C$_{36}$H$_{30}$O$_6$ (space group P$\bar{1}$, no. 2) was studied in r2SCAN+rVV10, where its unit cell volume equals 698.4 Å³, its number of atoms in the cell equals 72 and its volume per atom equals 9.700 Å³.

TaP (space group I41md) was studied in DFT (r2SCAN), where its cell volume V (8 atoms) equals 125.8 Å³.

CsGeIO$_6$ (space group P312, no. 149) was studied in hybrid DFT (HSE06), where its cell volume (Z = 1) equals 151.5 Å³ and its volume per atom equals 16.83 Å³.

Within r2SCAN+U, Ba3Fe2PdO9 (space group P-3m1) is found to have a unit-cell volume (15 atoms) of 191.1 Å³ and a volume per atom of 12.74 Å³.

BeCu2Br2Cl2 (space group Fmm2) was studied in GFN1-xTB (tight binding), where its cell volume V (28 atoms) equals 651.2 Å³ and its volume per atom equals 23.26 Å³.

Within DFT (PBEsol), FrCs$_2$I$_3$Cl$_6$ (space group C2/m, no. 12) is found to have a volume of the unit cell (Z = 2) of 834.1 Å³ and a volume per atom of 34.76 Å³.

Within DFT (r2SCAN), Al$_2$WO$_6$ (space group P$\bar{3}$1m, no. 162) is found to have a cell volume (Z = 1) of 83.70 Å³ and a volume per atom of 9.300 Å³.

TaRuNiZn (space group F-43m) was studied in LAK, where its cell volume (Z = 4) equals 230.7 Å³.

K2NaInF6 (space group Fm-3m) was studied in r2SCAN+D3(BJ), where its unit-cell volume equals 606.2 Å³ and its number of atoms in the cell equals 40.

Within r2SCAN+D3, orthorhombic silicon diselenide (space group Ibam, no. 72) is found to have a unit cell volume of 336.2 Å³, a number of atoms in the cell of 12 and a volume per atom of 28.02 Å³.

Within MACE-MPA-0 (machine-learned potential), KBa$_2$BiO$_5$ (space group Immm, no. 71) is found to have a conventional cell volume (18 atoms) of 357.7 Å³ and a volume per atom of 19.87 Å³.

Pb$_3$CdSeTe$_3$ (space group Amm2, no. 38) was studied in GFN1-xTB (tight binding), where its unit cell volume (16 atoms) equals 462.1 Å³.

Within PET-MAD-S 1.6+D3(BJ) (machine-learned potential), KBaBi (space group F$\bar{4}$3m, no. 216) is found to have a unit cell volume (12 atoms) of 573.1 Å³.

Within DFT (r2SCAN), CsCuF$_6$ (space group R$\bar{3}$, no. 148) is found to have a unit cell volume (hexagonal axes) of 393.3 Å³ and a number of formula units Z of 3.

Within DFT (PBE), TiO (space group Fm-3m) is found to have a volume of the unit cell (8 atoms) of 78.69 Å³ and a volume per atom of 9.836 Å³.

ScTi$_4$N$_5$ (space group Immm, no. 71) was studied in DFT (r2SCAN), where its cell volume (Z = 2) equals 196.0 Å³.

D022 tantalum trialuminide (space group I4/mmm, no. 139) was studied in DFT (PBEsol), where its unit cell volume (Z = 2) equals 124.8 Å³.

In4Ga2N3As3 (space group P3m1) was studied in PET-OMat-S (machine-learned potential), where its cell volume equals 247.6 Å³ and its number of atoms in the cell equals 12.

Ti$_2$NiGa (space group P4/mmm, no. 123) was studied in DFT (r2SCAN), where its unit cell volume equals 57.72 Å³ and its number of formula units Z equals 1.

Within PET-OMat-S (machine-learned potential), Fe$_2$CoPd (space group P4/mmm, no. 123) is found to have a unit cell volume of 50.71 Å³ and a number of atoms in the cell of 4.

Within PET-MAD-S 1.6 (machine-learned potential), alpha-cadmium diphosphide is found to have a unit cell volume (12 atoms) of 280.5 Å³.

Within DFT (PBEsol), In$_2$BAlN$_4$ (space group I$\bar{4}$, no. 82) is found to have a unit cell volume of 177.8 Å³ and a number of formula units Z of 2.

Within hybrid DFT (HSE06), CuBe$_2$GaS$_4$ (space group I$\bar{4}$, no. 82) is found to have a cell volume V (16 atoms) of 262.6 Å³.

Within MACE-MPA-0 (machine-learned potential), Zr$_3$Mo$_3$GaSn (space group R3, no. 146) is found to have a unit cell volume (hexagonal axes) of 442.9 Å³ and a number of atoms in the cell of 24.